Simulation summary

When CsK3H4 in I4/mmm is calculated with LDA, the conventional cell volume is 365.8 Å³, the number of atoms in the cell is 16 and the volume per atom is 22.86 Å³.

We ran LDA on TaNbCo$_{6}$ in No. 187 and found that its unit cell volume is 90.21 Å³, its number of formula units Z is 1 and its volume per atom is 11.28 Å³.